{"formula": "Ti2Na2As2O", "sg": "I4/mmm", "xc": "vdW-DF3-opt2", "m_spin(Ti) [Bohr magnetons]": 0.06}